Calculated properties

We ran DFT (r2SCAN) on the Hf-Mo-Al compound HfMo2Al4 [I4/mmm] and found that its unit cell volume (14 atoms) is 227.2 Å³.
We ran DFT (PBE) on the Ti-Ta-Ni compound TiTa4Ni3 [I4/mcm] and found that its unit cell volume (Z = 4) is 486.1 Å³.
When stannite-type Cu2CdSnSe4 is calculated with SevenNet-l3i5 (machine-learned potential), the unit cell volume (Z = 2) is 406.0 Å³.
We ran DFT (r2SCAN) on BaRhO6Br [P312] and found that its unit cell volume is 131.1 Å³ and its number of atoms in the cell is 9.
We ran Stillinger-Weber (force field) on Cd2ZnSeSTe [Cm] and found that its unit cell volume is 641.3 Å³, its number of formula units Z is 4 and its volume per atom is 26.72 Å³.
When SiSe2 [P63/mmc] is calculated with DFT (LDA), the unit cell volume is 115.8 Å³ and the number of atoms in the cell is 6.
When MgIr2O4 (magnesium iridium oxide) [Fd-3m] is calculated with DFT (PBE), the unit cell volume (Z = 8) is 674.2 Å³.
When ScZrIr2 [P4/mmm] is calculated with DFT (r2SCAN), the unit cell volume (4 atoms) is 68.80 Å³ and the volume per atom is 17.20 Å³.
When the Fe-Co-Rh-Ir compound FeCo2RhIr4 [I4/mmm] is calculated with DFT (r2SCAN), the unit cell volume (Z = 2) is 211.4 Å³ and the volume per atom is 13.21 Å³.
When cubic Laves phase SrPd2 [Fd-3m] is calculated with DFT (r2SCAN), the unit cell volume is 487.1 Å³ and the number of formula units Z is 8.
We ran r2SCAN+rVV10 on NiAs-type VP and found that its unit cell volume (4 atoms) is 55.36 Å³ and its volume per atom is 13.84 Å³.
When Ba2Mg3Ge (barium magnesium germanide) [R-3m] is calculated with AM05, the unit cell volume (hexagonal axes) is 523.4 Å³, the number of formula units Z is 3 and the volume per atom is 29.07 Å³.
When TeO2 [P43212] is calculated with revTPSS, the unit cell volume is 176.4 Å³ and the number of atoms in the cell is 12.
When Na3Li2PdBi2 [P-4m2] is calculated with DFT (r2SCAN), the unit cell volume is 170.9 Å³ and the number of atoms in the cell is 8.
We ran DFT (LDA) on NaCdIrH6 (sodium cadmium iridium hydride) [F-43m] and found that its unit cell volume is 317.6 Å³ and its number of atoms in the cell is 36.
We ran DFT (r2SCAN) on B2 AuMg [Pm-3m] and found that its unit cell volume is 35.03 Å³ and its number of formula units Z is 1.